Hf3PtS3Se5 (P3m1, #156) was studied in r2SCAN+rVV10, where its unit cell volume (Z = 1) equals 278.2 Å³.
TiNi3 (P21/m, #11) was studied in PBEsol, where its cell volume V equals 181.1 Å³ and its number of atoms in the cell equals 16.
tetragonal SrTiO3 (I4/mcm) was studied in SevenNet-0 (machine-learned potential), where its volume of the conventional unit cell equals 245.1 Å³ and its number of atoms in the cell equals 20.
L10 FeNi (P4/mmm) was studied in EAM (force field), where its unit-cell volume equals 20.64 Å³ and its number of atoms in the cell equals 2.
Nb2Mn (I4/mmm) was studied in r2SCAN, where its volume of the unit cell equals 93.50 Å³, its number of formula units Z equals 2 and its volume per atom equals 15.58 Å³.
Within PBE, PdZnPb2O6 (R3, #146) is found to have a unit cell volume (hexagonal axes) of 399.7 Å³ and a number of formula units Z of 3.
Within HSE06+D3(BJ), TiVS4 (P2/m) is found to have a unit cell volume of 103.6 Å³ and a number of atoms in the cell of 6.
WTaSi4 (Pmma, #51) was studied in PBE, where its cell volume equals 174.2 Å³, its number of formula units Z equals 2 and its volume per atom equals 14.51 Å³.
YBiO2S (P3m1, #156) was studied in PBEsol, where its unit cell volume equals 85.45 Å³ and its number of formula units Z equals 1.
CaCuF3 (P2/m, #10) was studied in PET-MAD-S 1.6 (machine-learned potential), where its cell volume V equals 83.38 Å³, its number of atoms in the cell equals 5 and its volume per atom equals 16.68 Å³.
Pd3Al (P63/mmc, #194) was studied in HSE06, where its unit-cell volume (Z = 2) equals 116.5 Å³ and its volume per atom equals 14.56 Å³.
Within r2SCAN, Ca4Ni4Si3Ge (R3, #146) is found to have a unit cell volume (hexagonal axes) of 689.5 Å³, a number of formula units Z of 3 and a volume per atom of 19.15 Å³.
Within r2SCAN, BaGaSi5 (Pnma, #62) is found to have a volume of the conventional unit cell (28 atoms) of 577.6 Å³.
BaLa9Ge2S8 (Pmma, #51) was studied in r2SCAN, where its volume of the conventional unit cell (Z = 4) equals 2187 Å³.
Within PBE, Pd5Cu2 (C2/m, #12) is found to have a cell volume of 202.4 Å³ and a number of atoms in the cell of 14.
Within PET-MAD-S 1.6 (machine-learned potential), fluorite-type cobalt disilicide (Fm-3m, #225) is found to have a unit cell volume (Z = 4) of 149.7 Å³.